{"formula": "InAlNSb", "sg": "R3m", "xc": "PET-MAD-S 1.6 (machine-learned potential)", "lowest optical phonon frequency at Γ (imaginary shown as negative) [1/cm]": 71.74}
{"formula": "TiPdGe", "sg": "F-43m", "xc": "DFT (LDA)", "lowest optical phonon frequency at Γ (imaginary shown as negative) [1/cm]": 212.8}
{"formula": "NbWAl6", "sg": "Cmmm", "xc": "DFT-r2SCAN", "lowest optical phonon frequency at Γ (imaginary shown as negative) [1/cm]": 93.22, "λ_ep": 0.582, "300 K electron mean free path [nm]": 4.985}
{"formula": "AuTa", "sg": "P4/mmm", "xc": "PET-OMAD-S (machine-learned potential)", "lowest optical phonon frequency at Γ (imaginary shown as negative) [1/cm]": 104.5}
{"formula": "MoFe₆Co", "sg": "P-6m2", "xc": "MACE-MPA-0 (machine-learned potential)", "lowest optical phonon frequency at Γ (imaginary shown as negative) [1/cm]": 57.55}
{"formula": "TiRuPtSi2", "sg": "I-4m2", "xc": "DFT-r2SCAN", "lowest optical phonon frequency at Γ (imaginary shown as negative) [1/cm]": 73.49}
{"formula": "γ-TiAl", "sg": "P4/mmm", "case": "external pressure of 20 GPa", "xc": "DFT-PBEsol", "lowest optical phonon frequency at Γ (imaginary shown as negative) [1/cm]": 320.6, "phonon contribution to the basal-plane electrical resistivity at 300 K [micro-ohm cm]": 13.52, "ρ_c (phonon-limited, 300 K) [micro-ohm cm]": 24.75, "λ_ep": 0.459, "300 K electron mean free path [nm]": 5.662, "lab value": "TiAl (phase not stated) at ambient pressure: resistivity 48.5 μΩ cm (fused sample)"}
{"formula": "L12 TiRh₃", "xc": "DFT-PBEsol", "lowest optical phonon frequency at Γ (imaginary shown as negative) [1/cm]": 173.3, "300 K electron mean free path [nm]": 7.183}
{"formula": "PtS2", "sg": "Fd-3m", "xc": "PET-OMat-S (machine-learned potential)", "lowest optical phonon frequency at Γ (imaginary shown as negative) [1/cm]": 93.81}
{"formula": "Mg₃Y₂As₄", "sg": "P-43m", "xc": "DFT (LDA)", "lowest optical phonon frequency at Γ (imaginary shown as negative) [1/cm]": 65.22}
{"formula": "MoWTe₄", "sg": "P-6m2", "xc": "rVV10", "lowest optical phonon frequency at Γ (imaginary shown as negative) [1/cm]": 22.00}
{"formula": "NiAs-type CoAs", "xc": "DFT-PBEsol", "lowest optical phonon frequency at Γ (imaginary shown as negative) [1/cm]": 137.8}
{"formula": "NiCuAl2", "sg": "P4/mmm", "xc": "DFT (LDA)", "lowest optical phonon frequency at Γ (imaginary shown as negative) [1/cm]": 154.2}
{"formula": "cubic SrF₂", "sg": "Fm-3m", "xc": "DFT (LDA)", "lowest optical phonon frequency at Γ (imaginary shown as negative) [1/cm]": 238.7}
{"formula": "Hf₂AlNbN₄", "sg": "I-4m2", "xc": "SevenNet-l3i5 (machine-learned potential)", "lowest optical phonon frequency at Γ (imaginary shown as negative) [1/cm]": 67.62}
{"formula": "K4ZnAs2", "sg": "R-3m", "case": "+1% biaxial strain in the (0001) plane", "xc": "PET-MAD-S 1.6 (machine-learned potential)", "lowest optical phonon frequency at Γ (imaginary shown as negative) [1/cm]": 39.88, "mean phonon thermal conductivity κ_ph at a temperature of 300 K [W/(m·K)]": 1.003, "κ_lat ⊥ c at 300 K [W/(m·K)]": 1.075, "c-axis phonon thermal conductivity κ_ph at T = 300 K [W/(m·K)]": 0.858, "direction-averaged lattice contribution to the thermal conductivity at 300 K with every element isotopically pure [W/(m·K)]": 1.006}
{"formula": "Zr₂VCN₂", "sg": "P-3m1", "xc": "DFT-PBEsol", "remark": "doubtful", "lowest optical phonon frequency at Γ (imaginary shown as negative) [1/cm]": 159.5}
{"formula": "KSnP", "sg": "P63mc", "xc": "DFT-PBEsol", "lowest optical phonon frequency at Γ (imaginary shown as negative) [1/cm]": 40.98}
{"formula": "AgNi2Sn", "sg": "Fm-3m", "xc": "MACE-MPA-0 (machine-learned potential)", "lowest optical phonon frequency at Γ (imaginary shown as negative) [1/cm]": 129.8}
{"formula": "WTiC2", "sg": "Pmm2", "xc": "DFT-r2SCAN", "lowest optical phonon frequency at Γ (imaginary shown as negative) [1/cm]": 133.4}
{"formula": "GaScAl₂N₄", "sg": "R-3m", "xc": "PET-MAD-S 1.6 (machine-learned potential)", "lowest optical phonon frequency at Γ (imaginary shown as negative) [1/cm]": 129.3}
{"formula": "NiCu", "sg": "P4/mmm", "case": "on the lattice of IrCu", "xc": "MACE-MPA-0 (machine-learned potential)", "lowest optical phonon frequency at Γ (imaginary shown as negative) [1/cm]": 132.5}
{"formula": "ZnSiN2", "sg": "P3m1", "xc": "PET-OMAD-S (machine-learned potential)", "lowest optical phonon frequency at Γ (imaginary shown as negative) [1/cm]": 172.5}
{"formula": "InGaO₃ II", "case": "+1.6% [0001] uniaxial strain, lateral dimensions fixed", "xc": "DFT-PBEsol", "lowest optical phonon frequency at Γ (imaginary shown as negative) [1/cm]": 80.71}